Simulation summary

We ran r2SCAN on Li3DyBi2S6 (C2/m) and found that its energy offset between the first and second valence bands is 0.71 eV. When KCaBr3 (potassium calcium bromide) (Pnma) is calculated with r2SCAN+rVV10, the energy offset between the first and second valence bands is 0.00 eV. When Na2S4O6·2H2O (C2) is calculated with r2SCAN, the energy offset between the first and second valence bands is 0.08 eV. We ran r2SCAN on Y2Ti2O7 (yttrium dititanate) (P21) and found that its energy offset between the first and second valence bands is 0.01 eV. We ran r2SCAN on Li2GeWO6 (R3) and found that its energy offset between the first and second valence bands is 0.00 eV. When BaTeS2O8 (C2/m) is calculated with r2SCAN, the energy offset between the first and second valence bands is 1.81 eV. When C10H10O6 (P-1) is calculated with r2SCAN+rVV10, the energy offset between the first and second valence bands is 1.08 eV. When Ba2NdSbO6 (R-3) is calculated with r2SCAN, the energy offset between the first and second valence bands is 0.00 eV. When Zn3SbI3 (Pm) is calculated with r2SCAN+rVV10, the energy offset between the first and second valence bands is 0.54 eV. We ran r2SCAN on Ba2ReH7 (Fmm2) and found that its energy offset between the first and second valence bands is 0.00 eV. We ran r2SCAN on K2HgCl2F2 (Pbam) and found that its energy offset between the first and second valence bands is 0.00 eV. We ran r2SCAN+rVV10 on Bi2InSe4Cl (C2/m) and found that its energy offset between the first and second valence bands is 0.00 eV.